Hf4Co7Ge6 in No. 229 | r2SCAN meta-GGA | unit-cell volume 470.8 Å³ | number of formula units Z 2
ZrAuZn2 in No. 216 | PET-OMAD-S (machine-learned potential) | volume of the conventional unit cell (Z = 4) 264.6 Å³ | volume per atom 16.54 Å³
PbRu2S6 in No. 162 | DFT-LDA | volume of the unit cell 160.7 Å³ | number of formula units Z 1
ordered Cd0.5Hg0.5S in No. 26 | DFT (PBEsol) | volume of the conventional unit cell 200.2 Å³ | number of atoms in the cell 8
PaZrBr5 in No. 11 | r2SCAN+rVV10 | conventional cell volume (Z = 2) 398.3 Å³ | volume per atom 28.45 Å³
CsAu3S2 in P-3m1 | r2SCAN meta-GGA | volume of the conventional unit cell (Z = 1) 180.1 Å³ | volume per atom 30.02 Å³
Nb2NiAl3 in No. 194 | DFT (PBEsol) | unit cell volume (Z = 2) 175.0 Å³ | volume per atom 14.59 Å³
ordered SrTe0.1S0.1Se0.8 in No. 65 | r2SCAN meta-GGA | volume of the conventional unit cell (40 atoms) 1253 Å³ | volume per atom 31.32 Å³
NaAg2 in No. 227 | SevenNet-0 (machine-learned potential) | unit-cell volume 521.2 Å³ | number of atoms in the cell 24 | volume per atom 21.72 Å³
Au4In3Sn3Sb2 in No. 160 | MACE-MPA-0 (machine-learned potential) | volume of the conventional unit cell (hexagonal axes, Z = 3) 937.9 Å³
Hf3TiMo4N4 in I4mm | r2SCAN meta-GGA | volume of the conventional unit cell 308.2 Å³ | number of formula units Z 2
rock salt barium sulfide in No. 225 | PET-OMAD-S (machine-learned potential) | unit cell volume (8 atoms) 255.5 Å³ | volume per atom 31.94 Å³
MgCd4S3Se2 in R3m | HSE06 hybrid DFT | cell volume V (hexagonal axes) 788.3 Å³ | number of formula units Z 3 | volume per atom 26.28 Å³
Sn2SeTe in No. 166 | DFT (PBEsol) | unit-cell volume (hexagonal axes) 342.3 Å³ | number of formula units Z 3
BaRhAs2 in No. 166 | optB88-vdW | unit cell volume (hexagonal axes, Z = 3) 276.7 Å³
Pa5Zn in No. 12 | r2SCAN meta-GGA | conventional cell volume (12 atoms) 275.9 Å³
RuSb2Te in No. 14 | r2SCAN meta-GGA | cell volume V 814.7 Å³ | number of atoms in the cell 32
Ba2ZnBiSb in Cmc21 | PET-OMat-S (machine-learned potential) | unit cell volume (20 atoms) 768.9 Å³ | volume per atom 38.44 Å³
Ag3Rh3Ir6Al4 in No. 8 | DFT (PBEsol) | unit cell volume (32 atoms) 459.3 Å³
magnesium germanium nitride in No. 160 | vdW-DF-cx | conventional cell volume (hexagonal axes, Z = 3) 149.0 Å³
InGa4Sb5 in Imm2 | r2SCAN+D3(BJ)-ATM | unit-cell volume 592.8 Å³ | number of formula units Z 2
SrZn2Sb2 in No. 164 | r2SCAN meta-GGA | cell volume 136.5 Å³ | number of atoms in the cell 5
WCu5 in No. 65 | r2SCAN meta-GGA | unit cell volume (Z = 2) 147.7 Å³ | volume per atom 12.31 Å³
Hf2BeAl3 in No. 166 | r2SCAN meta-GGA | volume of the unit cell (hexagonal axes, 18 atoms) 289.3 Å³